Computed values

Compound & Symmetry & Theory & Remark & Largest atomic moment [μB] & Magnetisation [T] & Size of the spin polarisation at Fermi level [%] & Lead of parallel spins over the best other order [meV per magnetic atom] \\
\hline
Sc5Ge2Sb2 & Cmce, #64 & r2SCAN+rVV10 & the magnetic order is undecided & 0.10 & 0.04 & 29 & 0.0 \\